First-principles data

r2SCAN meta-GGA gives Ca2Mg3In (R-3m) an imaginary part of the interband dielectric function at 0.5 eV of 86, an imaginary part of the interband dielectric function at 0.75 eV of 52, an imaginary part of the interband dielectric function at 1 eV of 33, an imaginary part of the interband dielectric function at 1.25 eV of 21, an imaginary part of the interband dielectric function at 1.5 eV of 16 and an imaginary part of the interband dielectric function at 2 eV of 9.2. r²SCAN+rVV10 with HSE06 band edges gives Pm-3m BaSnO3(110) on R-3 ZnTiO3(10-14) a valence band lineup (film measured from the substrate) of 0.30 eV and a conduction band lineup (film measured from the substrate) of -1.88 eV. r²SCAN+rVV10 gives AgAlO2(10-10) [P63/mmc] deposited on BaMgF4(010) [Cmc21] a separation work of 0.65 J/m^2, a minimum distance across the interface d_min of 2.21 Å and an interfacial dipole energy of 1.03 eV. r2SCAN meta-GGA gives Al3AgCa3Si2 (P-62m, hexagonal) an average interband dielectric loss factor ε″ over the 800–2500 nm band of 22. r²SCAN+U predicts that terbium iron borate (R32, rhombohedral) (remark: has imaginary modes) has a most negative vibrational frequency of the lattice of -45 cm⁻¹, a max. phonon frequency of 1412 cm⁻¹ and a frequency of the uppermost LO branch as q → 0 of 1401 cm⁻¹. r2SCAN meta-GGA gives the neutral V_{S} defect in AlCoLa3S7 (P63, hexagonal) (Wyckoff 6c, x = 0.1, y = 0.58, z = 0.28, sulfur-rich) a formation energy without structural relaxation of 3.68 eV. r2SCAN meta-GGA gives ScLaO2Te (Cmcm, orthorhombic) an average volume of lanthanum atoms by Bader partitioning of 19.4 Å³, an average volume of scandium atoms by Bader partitioning of 10.6 Å³, an average volume of oxygen atoms by Bader partitioning of 13.4 Å³ and an average volume of tellurium atoms by Bader partitioning of 41.9 Å³. HSE06 hybrid DFT predicts that Cl on Se's site next to interstitial H in 2H-WSe2 (P63/mmc) has a transition level ε(2+/+) measured from the VBM of 0.56 eV, a transition level ε(2+/+) measured down from the CBM of 0.89 eV, a transition level ε(+/0) measured from the VBM of 0.57 eV, a transition level ε(+/0) measured down from the CBM of 0.87 eV, a transition level ε(0/−) measured from the VBM of 1.31 eV and a transition level ε(0/−) measured down from the CBM of 0.13 eV. linear response in r²SCAN predicts that CsCl-type PdSc has an electron-phonon mass enhancement parameter λ at the r2SCAN level, after any spin-orbit coupling correction of 0.35. r²SCAN with HSE06 band edges gives Na vacancy in NaErO2 (C2/c) (site 4e at 0 0.06 0.25) (remark: further charges may be stable; 4f levels left out) a transition level ε(0/−) measured from the VBM of 1.06 eV and a transition level ε(0/−) measured down from the CBM of 4.81 eV. PBEsol+SOC gives CrInO2 (R-3m, rhombohedral) ((11-20)-plane biaxial strain: +1.5%) a net spin moment of 0.7 μB per atom. r²SCAN+rVV10 gives hafnium lead carbide MAX phase a shear modulus μ of 87 GPa and an elastic modulus (E) of 215 GPa. PET-OMAD-S (machine-learned potential) predicts that Cu2AgAl3O6 (C2/m) has a G_Hill of 70.66 GPa, a Young's modulus E in the Hill approximation of 186.4 GPa, a frequency of the highest optical mode at Γ in the computed cell of 727.6 cm⁻¹, a ΔE_mix vs. R-3m CuAlO2 and R-3m AgAlO2 of 14.50 meV atom⁻¹, a Poisson's ratio ν_H in the Hill approximation of 0.319 and a longitudinal acoustic velocity (polycrystalline average) of 6.921 km s⁻¹. PET-OMAD-S (machine-learned potential) gives CdIn2SiO6 (R3) (+1.5% uniaxial strain along [0001]) a mean atomic volume of 11 Å^3/atom. r2SCAN meta-GGA gives a neutral O vacancy in PbBe4TiO7 (F-43m) a ΔM_tot per vacancy of 0.00 μB. a learned potential predicts that amorphous silicon scandium yttrium oxide (Si0.57Sc0.29Y0.14O1.785) has a dens. of 3.095 g/cm3, a number density n of 74.076 atoms/nm³ and a mean coordination of the cations of 4.853. r2SCAN meta-GGA predicts that Ga3Ag2Sc3 (Cmcm, orthorhombic) has a volume-normalized absorption cross section of a small nanosphere in water (400–700 nm) of 20 μm²/μm³ and a volume-normalized absorption cross section of a small nanosphere in water (700–1350 nm) of 6.3 μm²/μm³. r²SCAN+rVV10 predicts that Ag5InTe6 (C2/m) has an average Bader charge of Ag of 0.19 e, an average Bader charge of In of 0.82 e and an average Bader charge of Te of -0.30 e. PET-OMAD-S (machine-learned potential) gives LiBSiS4 (I-4, tetragonal) a bulk modulus K of 46 GPa. r²SCAN shifted to the HSE06 gap predicts that yttrium zirconate (P21, monoclinic) has a long-wavelength limit of the optical refractive index n_∞ of 2.01, a high-frequency dielectric constant ε_∞ of 4.02, a refractive index at 589 nm of 2.04, a birefringence in the long-wavelength limit of 0.053, a Δn(589 nm) of 0.057 and a constringence of 42. r²SCAN+rVV10 predicts that C27H28AsI2PPd (P1, triclinic) has an average Bader charge of Pd of 0.04 e, an average Bader charge of C of -0.13 e, an average Bader charge of As of 0.99 e, an average Bader charge of P of 1.84 e, an average Bader charge of H of 0.05 e and an average Bader charge of I of -0.43 e. HSE06 hybrid DFT gives MoInTe3 (Pm, monoclinic) a theoretical band gap E_g of 1.1 eV. r²SCAN with HSE06 band edges predicts that the Vac_{V} defect in VBa2N3 (Cmce, orthorhombic) (growth conditions most conducive to defect formation) (remark: further charges may be stable) has a formation energy with the Fermi level at midgap of 2.92 eV. HSE06 hybrid DFT predicts that n-type carriers in tetragonal neodymium vanadate has a thermopower at 300 K for a doping level of 1e+18 cm⁻³ of -500 uV/K, a thermopower at 300 K for a doping level of 1e+19 cm⁻³ of -304 uV/K, a thermopower at 300 K for a doping level of 1e+20 cm⁻³ of -128 uV/K and a thermopower at 300 K for a doping level of 1e+21 cm⁻³ of -33 uV/K. r2SCAN meta-GGA predicts that ZrCu4S4 (I-42m, tetragonal) has an E_f of -0.7 eV atom⁻¹. the RPA on the spins' coupling (on r²SCAN+U's orbitals) gives Mo2Ni2Cl11 (P-1, triclinic) a RPA ferromagnetic stabilization energy of -76 meV per magnetic atom. r²SCAN+rVV10 gives RuAu2Se3 (P63/mmc, hexagonal) a net spin moment of 0.0 μB per atom. HSE06 hybrid DFT gives TiCr3Li3O8 (R-3m, rhombohedral) a maximum magnitude of the atomic-sphere moment μ(Cr) of 2.46 μB. r2SCAN meta-GGA gives Sn2Ni2NbMg (R3m, rhombohedral) an EFG V_zz (Mg) of 0.17 ×10²¹ V/m², a Mg quadrupolar asymmetry parameter η_Q of 0.00, a magnitude of the Mg quadrupole coupling constant of 0.832 MHz, a highest Mg NQR frequency of 0.250 MHz, an EFG V_zz (Nb) of -2.47 ×10²¹ V/m² and a Nb quadrupolar asymmetry parameter η_Q of 0.00. PET-OMat-S (machine-learned potential) predicts that PdYAs (Pnma, orthorhombic) has an E_f of -1.2 eV atom⁻¹. rVV10 gives the Cu_{Sb} defect (site 2 of 2) in hexagonal GST-147 (1 in every 12 substituted) a theoretical largest gap near E_F of 0.392 eV and a theoretical HOMO-LUMO energy gap ΔE_HL of 0.000 eV. In experiments on GeSb4Te7 (amorphous), the optical gap is 0.5 eV (film, optical transmission). r²SCAN+rVV10 gives SmSF(001) [P4/nmm] deposited on MoS2(0001) [R3m] a separation work of 0.298 J/m^2, a minimum distance across the interface d_min of 3.48 Å and an interfacial dipole energy of -0.105 eV.